Computed values

Within DFT (PBE), CsCl-type IrGa (Pm-3m) is found to have a volume of the unit cell (Z = 1) of 28.63 Å³.

Within r2SCAN meta-GGA, PdSn2 (I41/acd) is found to have a volume of the unit cell (Z = 16) of 1048 Å³.

Within r2SCAN meta-GGA, the strontium magnesium silicide Sr3Mg6Si5 (#176) is found to have a unit cell volume of 655.8 Å³ and a number of formula units Z of 2.

intermetallic CoCuAl3 (#156) was studied in EAM (force field), where its unit cell volume (5 atoms) equals 78.70 Å³ and its volume per atom equals 15.74 Å³.